amorphous (In2O3)0.852(SiO2)0.148 by r²SCAN+rVV10 (remark: a learned potential made the glass) -> vibrational entropy at room temperature 2.63 k_B per atom, zero-point energy 63.8 meV per atom
amorphous Si79B21 oxynitride with 29% N by r²SCAN+rVV10 (remark: a learned potential made the glass) -> vibrational entropy at room temperature 1.47 k_B per atom, zero-point energy 112 meV per atom
amorphous Ga30As6Te64 by r²SCAN+rVV10 (remark: a learned potential made the glass) -> vibrational entropy at room temperature 5.42 k_B per atom, zero-point energy 21.6 meV per atom
amorphous (Al2O3)0.6(B2O3)0.4 by r²SCAN+rVV10 (remark: a learned potential made the glass) -> vibrational entropy at room temperature 1.52 k_B per atom, zero-point energy 107 meV per atom
amorphous Si62La38 oxide by r²SCAN+rVV10 (remark: a learned potential made the glass) -> vibrational entropy at room temperature 2.20 k_B per atom, zero-point energy 85.5 meV per atom
amorphous Mo70Ge30 by r2SCAN meta-GGA (remark: a learned potential made the glass; some cells are partly ordered) -> vibrational entropy at room temperature 3.92 k_B per atom, zero-point energy 32.3 meV per atom
amorphous Si0.65Al0.21Zr0.14O0.74N0.77 by r²SCAN+rVV10 (remark: a learned potential made the glass) -> vibrational entropy at room temperature 1.50 k_B per atom, zero-point energy 100 meV per atom
amorphous La2O3-doped SiO2 (13 mol% La2O3) by r²SCAN+rVV10 (remark: a learned potential made the glass) -> vibrational entropy at room temperature 2.00 k_B per atom, zero-point energy 93.6 meV per atom
a-Al0.61Mg0.17B0.14Si0.08OxNy (N/(N+O) = 0.12) by r²SCAN+rVV10 (remark: a learned potential made the glass) -> vibrational entropy at room temperature 1.60 k_B per atom, zero-point energy 96.2 meV per atom
amorphous (SnO2)0.784(MgO)0.186(Ga2O3)0.031 by r²SCAN+rVV10 (remark: a learned potential made the glass) -> vibrational entropy at room temperature 2.29 k_B per atom, zero-point energy 69.5 meV per atom
amorphous Si56Al37Zr7 oxynitride with 6% N by r²SCAN+rVV10 (remark: a learned potential made the glass) -> vibrational entropy at room temperature 1.67 k_B per atom, zero-point energy 97.8 meV per atom
amorphous (SiO2)0.596(CaO)0.34(Y2O3)0.064 by r²SCAN+rVV10 (remark: a learned potential made the glass) -> vibrational entropy at room temperature 2.03 k_B per atom, zero-point energy 87.2 meV per atom
amorphous (Al2O3)0.471(SiO2)0.529 by r²SCAN+rVV10 (remark: a learned potential made the glass) -> vibrational entropy at room temperature 1.62 k_B per atom, zero-point energy 96.5 meV per atom
amorphous S60Sb40 by r²SCAN+rVV10 (remark: a learned potential made the glass) -> vibrational entropy at room temperature 4.47 k_B per atom, zero-point energy 32.0 meV per atom
amorphous (Nb2O5)0.515(TiO2)0.485 by r²SCAN+rVV10 (remark: a learned potential made the glass) -> vibrational entropy at room temperature 2.26 k_B per atom, zero-point energy 72.4 meV per atom
amorphous Ge41Se59 (at.%) by r²SCAN+rVV10 (remark: a learned potential made the glass) -> vibrational entropy at room temperature 4.83 k_B per atom, zero-point energy 27.1 meV per atom
amorphous Sn10Si5S85 (at.%) by r²SCAN+rVV10 (remark: a learned potential made the glass) -> vibrational entropy at room temperature 3.85 k_B per atom, zero-point energy 42.8 meV per atom
amorphous Si79H21 (ρ = 2.302 g/cm³) by r²SCAN+rVV10 (remark: a learned potential made the glass) -> vibrational entropy at room temperature 2.10 k_B per atom, zero-point energy 91.1 meV per atom
amorphous Sb17Se73S10 (at.%) by r²SCAN+rVV10 (remark: a learned potential made the glass) -> vibrational entropy at room temperature 5.26 k_B per atom, zero-point energy 24.6 meV per atom
amorphous (SiO2)0.78(Al2O3)0.22 by r²SCAN+rVV10 (remark: a learned potential made the glass) -> vibrational entropy at room temperature 1.71 k_B per atom, zero-point energy 100 meV per atom
amorphous (La2O3)0.353(TiO2)0.331(ZrO2)0.23(Sc2O3)0.086 by r²SCAN+rVV10 (remark: a learned potential made the glass) -> vibrational entropy at room temperature 2.62 k_B per atom, zero-point energy 61.1 meV per atom
amorphous Si60B21Al19 oxide by r²SCAN+rVV10 (remark: a learned potential made the glass; the cells have voids) -> vibrational entropy at room temperature 1.67 k_B per atom, zero-point energy 107 meV per atom
amorphous O66.67Ge33.33 by r²SCAN+rVV10 (remark: a learned potential made the glass) -> vibrational entropy at room temperature 2.35 k_B per atom, zero-point energy 79.1 meV per atom
amorphous (SiO2)0.658(Al2O3)0.174(B2O3)0.168 by r²SCAN+rVV10 (remark: a learned potential made the glass) -> vibrational entropy at room temperature 1.67 k_B per atom, zero-point energy 107 meV per atom